Simulation summary

CoNi intermetallic [P-3m1] | r2SCAN + SOC | net spin magnetization 1.37 T [measured: Co0.5Ni0.5 (alloy, Fm-3m): saturation moment per atom 1.14 μB]
zirconium niobium carbide (Zr3NbC4) [R-3m] | r2SCAN+rVV10 | G 190 GPa | Young's modulus (Y) 456 GPa
BaAg2ZrBr8 [P-1] | r2SCAN+rVV10 | electron band mass 2.20 mₑ
TeSe [P1], As on Se's site, site 1a at 0.73 0.77 0.84 | DD-RSH-CAM | trap level E_t − E_v (+/−) 0.12 eV | trap depth E_c − E_t (+/−) 0.77 eV